First-principles data

| Crystal | Symmetry | System | Theory | Result |
|---|---|---|---|---|
| Sc<sub>4</sub>Se<sub>3</sub>S | Cmmm | - | r2SCAN meta-GGA | formation energy from the elements -1.9 eV atom⁻¹ |
| SrSi<sub>2</sub>O<sub>5</sub> | Cmce | T = 600 K | r2SCAN meta-GGA | cubic anharmonic force as a percentage of the harmonic force at classical thermal displacements 16; Γ<sub>4ph</sub> as a percentage of Γ<sub>total</sub> for heat-carrying phonons 10; coherences' conductivity κ<sub>C</sub> as a percentage of total lattice thermal conductivity 22 |